U2SeS (R-3m) was studied in r²SCAN, where its EFG V$_{zz}$ (Se) equals 1.55 ×10²¹ V/m², its EFG asymmetry parameter η at the Se site equals 0.29, its EFG V$_{zz}$ (S) equals -0.12 ×10²¹ V/m², its EFG asymmetry parameter η at the S site equals 0.05, its magnitude of the S quadrupole coupling constant equals 0.204 MHz and its highest S NQR frequency equals 0.102 MHz.

PdTi$_3$Te$_6$ (R$\bar{3}$) was studied in r²SCAN, where its total magnetic moment per atom equals 0.0 Bohr magnetons per atom.

Within HSE, Zn2Sn3Te5 (R3m) is found to have a calculated E$_g$ (direct) of 0.75 eV and a calculated electronic band gap E$_g$ with SOC included of 0.61 eV.

Within r²SCAN, Hf$_4$Fe (I4/m) is found to have a lattice parameter a of 7.773 angstrom, a unit-cell parameter c of 3.247 angstrom, a mass per unit volume of 13.03 g/cm³, an average nearest-neighbor distance ⟨d$_{NN}$⟩ of 2.730 angstrom and a shortest nearest-neighbor distance of 2.730 angstrom.